Calculated properties

Formula; Space group; System; Functional; Remark; Result
Ca2LaGa3; Cmmm; -; r2SCAN; -; "colour CIELAB (L*) 83; colour CIELAB (a*) -2; colour CIELAB (b*) 3; colour CIELAB (C*) 3"
K3Ac2BiSe6; C2/m; -; r2SCAN+rVV10; -; "electron mass (at 10° from the normal to the ab plane) 0.76 m_e; electron mass (at 10° from a) 1.4 m_e; electron mass (along b) 1.5 m_e"
Hf3NiPt2GaAl2; Amm2; -; r2SCAN; -; volume 16.7 Å³/atom
Ca3GeS4; Pmm2; -; HSE06; -; "lattice constant a 3.962 Å; lattice constant b 11.33 Å; lattice constant c 4.040 Å; density 2.941 g/cm³; mean distance to the nearest neighbour 2.743 Å"
CaPdCuZn; R3m; -; PET-OMat-S (machine-learned potential); -; "shear modulus (Hill average) 22.70 GPa; Young's modulus (Hill average) 58.45 GPa; elastic constant C11 111.1 GPa; elastic constant C12 50.20 GPa; elastic constant C13 16.57 GPa; elastic constant C33 58.86 GPa"
amorphous Ge31S58Sb11; -; -; r2SCAN with HSE06's shift; "a learned potential made the glass; this method failed a lab check: Tauc gap, between like materials"; computed Tauc gap 1.645 eV
NaF (100) [Fm-3m]/NaCl (100) [Fm-3m]; -; -; r2SCAN+rVV10 with HSE06 band edges; -; "valence offset (film less substrate) -1.08 eV; conduction offset (film less substrate) 1.07 eV"
CoGe2 (cobalt digermanide); Cmce; -1.5% (001) biaxial strain; r2SCAN; -; "longest distance from Ge to its first shell of neighbours 3.011 Å; strain normal to the (001) plane 1.006 %"
Cu2AgIn; Imm2; -; r2SCAN; -; volume 15.4 Å³/atom
BaO2 (110) [I4/mmm] on a MgB9N (10-11) [R-3m] substrate; -; -; r2SCAN+rVV10; -; "work of separation 1.64 J/m²; shortest distance across 1.33 Å; interface dipole -1.80 eV"
NaPrO2; I4_1/amd; point defect O(i); r2SCAN with HSE06 band edges; 4f levels left out; "transition level above valence band (0/-2) 2.64 eV; transition level below conduction band (0/-2) 2.10 eV"
C2H7N4NaO2; Pnma; -; r2SCAN+rVV10; -; "quadrupole coupling size (O) 8.42 MHz; highest NQR line (O) 2.29 MHz"